Simulation summary

r²SCAN gives YMgAl4 (Immm, orthorhombic) a field gradient Vzz (Y) of 2.72 ×10²¹ V/m², a field gradient's asymmetry (Y) of 0.19, a field gradient Vzz (Mg) of 1.68 ×10²¹ V/m², a field gradient's asymmetry (Mg) of 0.33, a quadrupole coupling size (Mg) of 8.10 MHz and a highest NQR line (Mg) of 2.38 MHz.